1. film of fcc Co(111) on rock-salt NiO(100): r²SCAN+rVV10 shortest distance across 2.01 Å, interface dipole 1.29 eV
2. film of hexagonal C(0001) on orthorhombic Ca₂SnO₄(010): r²SCAN+rVV10 shortest distance across 3.04 Å, interface dipole 0.100 eV
3. Im-3m Ta(110) on P-3m1 SnSe2(0001): r²SCAN+rVV10 shortest distance across 2.52 Å, interface dipole -0.59 eV
4. film of orthorhombic Ni₂Si(100) on brownmillerite Ca₂Al₂O₅(110): r²SCAN+rVV10 shortest distance across 1.88 Å, interface dipole 1.89 eV
5. film of orthorhombic Gd₃NbO₇(100) on rhombohedral Ga₇Te₁₀(011̄2): r²SCAN+rVV10 shortest distance across 1.86 Å
6. film of hexagonal Hf₅Al₃N(0001) on orthorhombic RuGa₂(001): r²SCAN+rVV10 shortest distance across 2.47 Å, interface dipole 0.0551 eV
7. I-42d SiO2(100) on Pm-3m BaSnO3(110): r²SCAN+rVV10 shortest distance across 1.63 Å
8. film of body-centered cubic Nb(110) on orthorhombic CaSnO₃(001): r²SCAN+rVV10 shortest distance across 2.07 Å, interface dipole 1.34 eV
9. film of tetragonal AlInAs₂(001) [zincblende (100)] on cubic InP(100), fit 2: r²SCAN+rVV10 shortest distance across 2.41 Å
10. film of hexagonal VB₂(101̄1) on orthorhombic GeSe(100), fit 2: r²SCAN+rVV10 shortest distance across 1.99 Å, interface dipole 0.649 eV
11. Im-3m Na(111) on Pmn21 AgCu2PS4(110): r²SCAN+rVV10 shortest distance across 2.73 Å, interface dipole -1.04 eV
12. film of C15 PrPt₂(110) on orthorhombic YF₃(010): r²SCAN+rVV10 shortest distance across 2.40 Å, interface dipole -0.77 eV
13. film of body-centered cubic Nb(110) on monoclinic HfS₃(001): r²SCAN+rVV10 shortest distance across 2.35 Å, interface dipole -0.02 eV
14. film of face-centered cubic Pt(111) on tetragonal La₂Pd₂O₅(110): r²SCAN+rVV10 shortest distance across 2.05 Å, interface dipole 2.65 eV
15. Fm-3m CoSi2(111) on P42/mnm CoF2(100): r²SCAN+rVV10 shortest distance across 1.66 Å, interface dipole -0.09 eV
16. film of rhombohedral perovskite LaCuO₃(011̄2) on tetragonal ZnGa₂Se₄(100): r²SCAN+rVV10 shortest distance across 1.80 Å, interface dipole 0.59 eV